DFT results

| Formula | Space group | Functional | Remark | Result |
|---|---|---|---|---|
| Sc3Pd2In4 | P-6 | r2SCAN meta-GGA | - | unit cell volume 183.7 Å³; number of formula units Z 1 |
| Sr2ZrTiO6 | Pmm2 | SevenNet-l3i5 (machine-learned potential) | - | unit cell volume 137.9 Å³; number of atoms in the cell 10 |
| Ca2ZnSi2O7 | P-421m | revPBE | - | conventional cell volume (Z = 2) 324.5 Å³ |
| Lu2TeS | P63/mmc, #194 | r2SCAN meta-GGA | - | volume of the conventional unit cell 182.9 Å³; number of formula units Z 2 |
| TiMoSeS | P3m1 | DFT-LDA | - | conventional cell volume (Z = 1) 59.56 Å³ |
| paraelectric TaLiO3 | - | SevenNet-l3i5 (machine-learned potential) | - | unit-cell volume (hexagonal axes, Z = 6) 329.7 Å³; volume per atom 10.99 Å³ |
| hexagonal Gd2O3 | P-3m1 | rigid-ion Morse (force field) | - | unit cell volume 74.34 Å³; number of formula units Z 1 |
| Al3WTi2 | P2/m, #10 | MACE-MPA-0 (machine-learned potential) | - | cell volume V (6 atoms) 94.24 Å³ |
| TaSe2 | P63/mmc, #194 | PBE+D3(BJ) | - | conventional cell volume (6 atoms) 128.9 Å³ |
| V2Mn3Si | R-3m | r2SCAN meta-GGA | doubtful | cell volume (hexagonal axes) 231.4 Å³; number of atoms in the cell 18; volume per atom 12.86 Å³ |
| Cu4Rb4Br11 | P4/mmm, #123 | r2SCAN+rVV10 | - | unit cell volume 532.0 Å³; number of formula units Z 1 |
| Ga3NbMn4 | I4/mmm, #139 | PET-OMat-S (machine-learned potential) | - | volume of the conventional unit cell (16 atoms) 214.7 Å³ |